Ti2NiAs in P21/m by r2SCAN meta-GGA -> absorption cross section per unit volume of a small sphere in water from 400 to 700 nm 13 μm²/μm³, absorption cross section per unit volume of a small sphere in water from 700 to 1350 nm 5.7 μm²/μm³
CaTaO2N in Pmc2_1, at 300 K by r2SCAN meta-GGA -> lattice thermal conductivity κL of an individual 100 nm crystallite along the a axis 3.2 W m⁻¹ K⁻¹, κL ∥ b (within one 100 nm grain) 2.5 W m⁻¹ K⁻¹, κL ∥ c (within one 100 nm grain) 3.4 W m⁻¹ K⁻¹
Cmcm HfGe2(021) on I-42d AgGaS2(101) by r²SCAN+rVV10 with HSE06 band edges (remark: this method failed a lab check: a barrier's change between two metals on one substrate) -> barrier height ΦBn 0.63 eV, barrier height ΦBp 1.64 eV
YAu2Zn3 in P6/mmm by HISS -> volume per atom 18 Å^3/atom